Calculated properties

rock-salt HfN (Fm-3m); LAK; unit cell volume (Z = 4): 93.93 Å³; volume per atom: 11.74 Å³
AgLa2Pd2 (Cmmm, #65); PBEsol; unit cell volume: 235.3 Å³; number of formula units Z: 2
Al3Ca2 (Immm, #71); SOGGA; unit cell volume: 239.3 Å³; number of atoms in the cell: 10
AlCo6W (P-6m2, #187); PBEsol; unit cell volume: 88.49 Å³; number of atoms in the cell: 8
Dy2AsO2 (I4/mmm); PBEsol; unit cell volume: 171.5 Å³; number of formula units Z: 2
bcc Cr; PET-OMAD-S (machine-learned potential); unit cell volume (2 atoms): 22.20 Å³
BiCoNb3 (P2_1/m, #11); r2SCAN+rVV10; unit cell volume: 183.9 Å³; number of formula units Z: 2; volume per atom: 18.39 Å³
cubic CdTe; PBE; unit cell volume: 287.3 Å³; number of formula units Z: 4
GeLiO5Ta (C2/c, #15); PBEsol; unit cell volume: 403.3 Å³; number of atoms in the cell: 32
Ba3C3W (P6_3, #173); r2SCAN; unit cell volume (14 atoms): 377.4 Å³
Ge3SSe2 (C2/c, #15); PET-OMat-S (machine-learned potential); unit cell volume (Z = 4): 526.1 Å³
CsErH2O3 (Cmc2_1, #36); r2SCAN; unit cell volume (28 atoms): 408.0 Å³
NbCrMo (P3m1); r2SCAN; unit cell volume: 45.02 Å³; number of atoms in the cell: 3
RaTeO3 (P21/m); r2SCAN; unit cell volume (Z = 2): 200.4 Å³; volume per atom: 20.04 Å³
F5Fr2Rh (P4/mmm, #123); r2SCAN+D3(BJ); unit cell volume: 182.4 Å³; number of atoms in the cell: 8; volume per atom: 22.80 Å³
EuGa2 (Cmmm, #65); r2SCAN; unit cell volume: 535.4 Å³; number of atoms in the cell: 24